formula; space group; case; functional; result
tetragonal HfRh4Zn2Al; P4/mmm; -; r²SCAN; "Vzz(Al) 0.11 ×10²¹ V/m²; electric field gradient asymmetry η at the aluminum nucleus 0.00; magnitude of the Al quadrupole coupling constant 0.399 MHz; highest pure quadrupole resonance frequency of aluminum 0.120 MHz"
monoclinic Zr2SnSSe5; Cm; biaxially strained by +1.6% in the (001) plane; PET-MAD-S 1.6+D3(BJ) (machine-learned potential); "strain energy Es 3.213 meV per atom; average in-plane stress (tensile positive) 1.362 GPa"
orthorhombic Li4SrBr6; Cmcm; -; r²SCAN; "average partial charge on lithium by Bader partitioning 0.91 e; average partial charge on strontium by Bader partitioning 1.59 e; average partial charge on bromine by Bader partitioning -0.88 e"
monoclinic Tl2Se3; C2/c; -; r2SCAN+rVV10; "Tl 6s electron count per atom (filled states) 1.8; occupied Tl 6s band center relative to the valence band maximum -4.69 eV; Tl 6p electron count per atom (filled states) 1.1; Se 4p electron count per atom (filled states) 4.2; occupied Se 4p band center relative to the valence band maximum -2.59 eV"
TlCu4Se3; P4/mmm; -; r²SCAN; formation enthalpy -0.24 eV atom⁻¹
orthorhombic Mg2TaN3; Cmc2_1; 600 K; r²SCAN; "intragranular κ_lat along the a axis (grain size 100 nm) 7.0 W m⁻¹ K⁻¹; b-axis κph within one 100 nm crystallite 7.2 W m⁻¹ K⁻¹; phonon thermal conductivity in the c direction inside one 100 nm grain 11 W m⁻¹ K⁻¹"
Au4AgSn3; Pmm2; -2% uniaxial strain along [001]; GGA-PBEsol; minimum optical phonon frequency ω_min at the Γ point (imaginary modes negative) 24.51 1/cm
orthorhombic ordered Sr0.5Ca0.5Ga2O4; Imm2; -; r²SCAN; "largest squared electromechanical coupling factor for thickness-shear vibration 6.3 %; largest effective e31 of a substrate-clamped film 0.94 C/m2; maximum energy harvesting figure of merit 8.6 GPa"